Simulation summary

Y₅SbAs₄ in Immm was studied in r2SCAN meta-GGA, where its conventional cell volume equals 514.6 Å³, its number of formula units Z equals 2 and its volume per atom equals 25.73 Å³. C₁₀H₉O₃N₂Cl·H₂O in P1 was studied in r2SCAN+rVV10, where its conventional cell volume (28 atoms) equals 262.6 Å³ and its volume per atom equals 9.380 Å³. Within r2SCAN meta-GGA, HfCu₂P₂ in P-3m1 is found to have a conventional cell volume of 76.00 Å³ and a number of formula units Z of 1. ScY₂AlN₄ in P-42m was studied in GGA-PBE, where its conventional cell volume equals 122.4 Å³, its number of formula units Z equals 1 and its volume per atom equals 15.30 Å³. Within r2SCAN meta-GGA, RuIrZn in I4mm is found to have a conventional cell volume of 83.40 Å³ and a number of atoms in the cell of 6. Within GGA-PBE, Ho₂Co₃Ge₅ in C2/c is found to have a conventional cell volume of 649.2 Å³ and a number of formula units Z of 4. Within r2SCAN meta-GGA, A15 V3Ga in Pm-3n is found to have a conventional cell volume (Z = 2) of 107.8 Å³. Within GGA-PBEsol, KScGeBr₃Cl₃ in P1 is found to have a conventional cell volume of 279.3 Å³, a number of atoms in the cell of 9 and a volume per atom of 31.03 Å³. RbCoP₃O₉ in P-6c2 was studied in PBE+U, where its conventional cell volume equals 400.7 Å³ and its number of formula units Z equals 2. Within r2SCAN meta-GGA, Mg4Au5Sn in P4/mmm is found to have a conventional cell volume (10 atoms) of 183.2 Å³. Within r2SCAN meta-GGA, antiperovskite Sc₃SnC is found to have a conventional cell volume (Z = 1) of 92.98 Å³. Within r2SCAN+D3(BJ)-ATM, Zn3S2Se in Cm is found to have a conventional cell volume of 488.3 Å³, a number of atoms in the cell of 24 and a volume per atom of 20.35 Å³. Within PET-MAD-S 1.6 (machine-learned potential), HfTiN2 in P-3m1 is found to have a conventional cell volume (12 atoms) of 127.1 Å³. Within r2SCAN meta-GGA, BaAl₂GeS₆ in P1 is found to have a conventional cell volume of 235.5 Å³ and a number of atoms in the cell of 10. chalcopyrite cadmium tin phosphide in I-42d was studied in PET-OMAD-S (machine-learned potential), where its conventional cell volume equals 400.8 Å³ and its number of formula units Z equals 4. Within r2SCAN meta-GGA, Ti₁₀Si₃Sb₃ in P-62m is found to have a conventional cell volume (16 atoms) of 272.3 Å³. HfTiMoPt in I4/mmm was studied in rev-vdW-DF2, where its conventional cell volume (Z = 4) equals 269.5 Å³ and its volume per atom equals 16.84 Å³. ordered TiSe₁.₇₅Te₀.₂₅ in P3m1 was studied in HSE06+D3(BJ), where its conventional cell volume equals 249.0 Å³ and its number of atoms in the cell equals 12. W₂Co₃Cu in R-3m was studied in PET-OMat-S (machine-learned potential), where its conventional cell volume (hexagonal axes) equals 221.1 Å³ and its number of formula units Z equals 3. CsPd₃Pb₅ in P6/mmm was studied in r2SCAN+rVV10, where its conventional cell volume (Z = 1) equals 252.1 Å³. Within GGA-PBEsol, Sr₃NiGe₅ in P-62m is found to have a conventional cell volume (Z = 1) of 209.6 Å³. Within r2SCAN meta-GGA, MgZnGe₂As₄ in I-4 is found to have a conventional cell volume of 377.8 Å³, a number of formula units Z of 2 and a volume per atom of 23.61 Å³. Nb6VPt in I4/mmm was studied in GGA-PBEsol, where its conventional cell volume (Z = 2) equals 266.4 Å³ and its volume per atom equals 16.65 Å³. Within r2SCAN meta-GGA, Hf₃NbSi₆As₂ in C2/m is found to have a conventional cell volume (48 atoms) of 795.4 Å³ and a volume per atom of 16.57 Å³. Within r2SCAN+rVV10, Mn₆ZnGe in P-6m2 is found to have a conventional cell volume of 113.8 Å³, a number of formula units Z of 1 and a volume per atom of 14.23 Å³. Within r2SCAN+rVV10, RhSn2 in I4/mcm is found to have a conventional cell volume (12 atoms) of 233.4 Å³ and a volume per atom of 19.45 Å³. Within r2SCAN meta-GGA, InGa₂ in Cmmm is found to have a conventional cell volume (12 atoms) of 250.2 Å³. HgZr₂O₄F₂ in C2/m was studied in r2SCANh, where its conventional cell volume (18 atoms) equals 261.4 Å³. CdRhF₆ in R-3 was studied in r2SCAN meta-GGA, where its conventional cell volume (hexagonal axes, Z = 3) equals 328.8 Å³. Within r2SCAN meta-GGA, MnPtGe in Pnma is found to have a conventional cell volume (12 atoms) of 194.2 Å³ and a volume per atom of 16.18 Å³. L12 Pd₃Cu was studied in r2SCAN+D3(BJ)-ATM, where its conventional cell volume (4 atoms) equals 56.07 Å³. Within PET-MAD-S 1.6 (machine-learned potential), Y₆Te₂S in C2/m (remark: doubtful: the cell's symmetry or starting geometry may have kept it from a lower structure) is found to have a conventional cell volume (Z = 2) of 550.3 Å³.